DFT results

| compound | space group | functional | result |
|---|---|---|---|
| CuCoCl₃ | C2/m | r²SCAN+U+rVV10 | absolute value of the nuclear quadrupole coupling constant of cobalt 4.22 MHz; position of the highest-frequency peak in the cobalt NQR spectrum 0.904 MHz |
| MgCuIn₃ | P2₁/c | r²SCAN | absolute value of the nuclear quadrupole coupling constant of copper 3.87 MHz; position of the highest-frequency peak in the copper NQR spectrum 1.96 MHz |
| LaPdCuGe₂ | I4̄m2 | r²SCAN | absolute value of the nuclear quadrupole coupling constant of copper 0.351 MHz; position of the highest-frequency peak in the copper NQR spectrum 0.175 MHz; EFG tensor eigenvalue Vzz for Ge 7.00 ×10²¹ V/m²; (Vxx − Vyy)/Vzz at the Ge site 0.14; absolute value of the nuclear quadrupole coupling constant of germanium 33.2 MHz; position of the highest-frequency peak in the germanium NQR spectrum 5.52 MHz |
| K₂Ce₂VS₆ | C2/m | r²SCAN+rVV10 | absolute value of the nuclear quadrupole coupling constant of vanadium 2.47 MHz; position of the highest-frequency peak in the vanadium NQR spectrum 0.522 MHz |
| EuGa₂As₂O₇ | R32 | r²SCAN | absolute value of the nuclear quadrupole coupling constant of gallium 16.2 MHz; position of the highest-frequency peak in the gallium NQR spectrum 8.10 MHz; EFG tensor eigenvalue Vzz for As -25.6 ×10²¹ V/m²; (Vxx − Vyy)/Vzz at the As site 0.00; absolute value of the nuclear quadrupole coupling constant of arsenic 193 MHz; position of the highest-frequency peak in the arsenic NQR spectrum 96.3 MHz |
| CuTe₂I | P2₁/c | r²SCAN+rVV10 | absolute value of the nuclear quadrupole coupling constant of iodine 272 MHz; position of the highest-frequency peak in the iodine NQR spectrum 73.8 MHz |
| Tl₄SBrF | P2₁/m | r²SCAN+rVV10 | absolute value of the nuclear quadrupole coupling constant of bromine 26.7 MHz; position of the highest-frequency peak in the bromine NQR spectrum 13.3 MHz; EFG tensor eigenvalue Vzz for F 1.57 ×10²¹ V/m²; (Vxx − Vyy)/Vzz at the F site 0.65 |
| Y3AlN | Cmcm | r²SCAN | absolute value of the nuclear quadrupole coupling constant of nitrogen 0.102 MHz; position of the highest-frequency peak in the nitrogen NQR spectrum 0.081 MHz |
| V₄MoSb₄ | I4/m | r²SCAN | absolute value of the nuclear quadrupole coupling constant of molybdenum 2.84 MHz; position of the highest-frequency peak in the molybdenum NQR spectrum 0.851 MHz; EFG tensor eigenvalue Vzz for Sb -15.3 ×10²¹ V/m²; (Vxx − Vyy)/Vzz at the Sb site 0.25; absolute value of the nuclear quadrupole coupling constant of antimony 201 MHz; position of the highest-frequency peak in the antimony NQR spectrum 59.6 MHz |
| Tl₂MnI₂Br₄ | C2/m | r²SCAN+U+rVV10 | absolute value of the nuclear quadrupole coupling constant of bromine 220 MHz; position of the highest-frequency peak in the bromine NQR spectrum 110 MHz |
| CsLiMg₂Cl₆ | C2/c | r²SCAN+rVV10 | absolute value of the nuclear quadrupole coupling constant of lithium 0.034 MHz; position of the highest-frequency peak in the lithium NQR spectrum 0.017 MHz; EFG tensor eigenvalue Vzz for Mg 1.29 ×10²¹ V/m²; (Vxx − Vyy)/Vzz at the Mg site 0.50; absolute value of the nuclear quadrupole coupling constant of magnesium 6.19 MHz; position of the highest-frequency peak in the magnesium NQR spectrum 1.78 MHz |
| In2PaBr4Cl2 | C2/m | r²SCAN+rVV10 | absolute value of the nuclear quadrupole coupling constant of bromine 40.8 MHz; position of the highest-frequency peak in the bromine NQR spectrum 20.9 MHz; EFG tensor eigenvalue Vzz for Cl 3.97 ×10²¹ V/m²; (Vxx − Vyy)/Vzz at the Cl site 0.67; absolute value of the nuclear quadrupole coupling constant of chlorine 7.85 MHz; position of the highest-frequency peak in the chlorine NQR spectrum 4.21 MHz |
| Mn₂Fe₄Ga₂C | P4/mmm | r²SCAN | absolute value of the nuclear quadrupole coupling constant of gallium 2.82 MHz; position of the highest-frequency peak in the gallium NQR spectrum 1.41 MHz; EFG tensor eigenvalue Vzz for C 0.10 ×10²¹ V/m²; (Vxx − Vyy)/Vzz at the C site 0.00 |
| Rb₂SnBr₂Cl₂ | I4/mmm | r²SCAN+rVV10 | absolute value of the nuclear quadrupole coupling constant of chlorine 17.8 MHz; position of the highest-frequency peak in the chlorine NQR spectrum 8.99 MHz |
| Hf2CuBi | P21/m | r²SCAN | absolute value of the nuclear quadrupole coupling constant of bismuth 103 MHz; position of the highest-frequency peak in the bismuth NQR spectrum 16.3 MHz |
| CaBi₂IrO₈ | Cmmm | r²SCAN | absolute value of the nuclear quadrupole coupling constant of bismuth 191 MHz; position of the highest-frequency peak in the bismuth NQR spectrum 31.7 MHz |